Computed values

film of monoclinic Cu6Sn5(100) on cubic ScF3(110); r²SCAN+rVV10 (remark: this method failed a lab check: work of separation); ideal work of separation (W_sep) 0.36 J m-2
Sc3Rh4Cu [R-3m]; DFT-r2SCAN; elastic constant C11 238 GPa; elastic constant C12 129 GPa; elastic constant C13 110 GPa; elastic constant C33 250 GPa; elastic constant C44 47.3 GPa; elastic constant C14 -13.6 GPa
Sr2Ir3Al9 [Cmcm]; DFT-r2SCAN; V/N 17.7 Å3/atom
CaH2P4O12 [P21/c]; DFT-r2SCAN; average electron effective mass 0.56 m_0
Mg2Cu5Zn5 [Pmmm]; DFT-r2SCAN; real part of the dielectric function at 633 nm -19; imaginary part of the dielectric function at 633 nm 17
K4HgP2 [R-3m], under biaxial strain of +0.5% in the (11-20) plane; DFT-PBEsol; E_strained − E_unstrained 0.195 meV per atom; mean biaxial stress (tension positive) 0.200 GPa
Zn2As2O7 (zinc pyroarsenate) [C2/c], silicon atom occupying an arsenic lattice site, at (0.24, 0.02, 0.54), Wyckoff 8f, defect E_form minimized over allowed chemical potentials; r²SCAN with HSE06 band edges (remark: further charges may be stable); defect formation enthalpy with the Fermi energy at midgap 1.19 eV
Ti6InBi [Amm2]; DFT-r2SCAN; magnetic moment per atom 0.00 μB per atom
Pd4InSn [C2/m]; DFT-r2SCAN; d_NN(Pd–In) 2.77 Å; d_NN(Pd–Sn) 2.77 Å
orthorhombic bismuth(III) selenide, free holes; HSE06+SOC; largest ratio of power factor to scattering time at room temperature 9.8 ×10¹⁰ W/(m K² s); largest ratio of power factor to scattering time at 600 K 21 ×10¹⁰ W/(m K² s); largest ratio of power factor to scattering time at 900 K 29 ×10¹⁰ W/(m K² s)
PtSe2/In2Se3-tet heterobilayer; r²SCAN+rVV10; interlayer binding energy 13.10 meV/Å²; van der Waals gap 3.487 Å; potential step due to the interface dipole 0.053 eV
LaYGa2 [Fm-3m]; DFT-r2SCAN; mean Bader effective charge Q_B of La 1.16 e; mean Bader effective charge Q_B of Y 1.48 e; mean Bader effective charge Q_B of Ga -1.32 e
monoclinic lanthanum tantalate, titanium atom occupying a tantalum lattice site; r²SCAN with HSE06 band edges; (1+/2+) level relative to the valence band maximum 0.92 eV; (1+/2+) level's depth below the conduction band minimum 4.11 eV; (1−/1+) level relative to the valence band maximum 1.15 eV; (1−/1+) level's depth below the conduction band minimum 3.88 eV; (2−/1−) level relative to the valence band maximum 4.43 eV; (2−/1−) level's depth below the conduction band minimum 0.60 eV
BaCaZnAs2 [Cmc21], at 300 K; r²SCAN+rVV10; intragranular κ_lat along the a axis (grain size 100 nm) 2.2 W m-1 K-1; intragrain lattice thermal conductivity along b for a grain size of 100 nm 1.2 W m-1 K-1; lattice thermal conductivity along the c axis within a single 100 nm grain 1.5 W m-1 K-1
NiAsF [P21]; r²SCAN and PBEsol+U; vibrational frequency with the highest IR intensity 426 cm-1; maximum IR mode intensity 317 km/mol; total IR intensity 762 km/mol; highest infrared-active longitudinal optical mode frequency 484 cm-1
Na2BrCl [P4/nmm], (4,4) superlattice; DFT-PBEsol; calculated bandgap energy 4.28 eV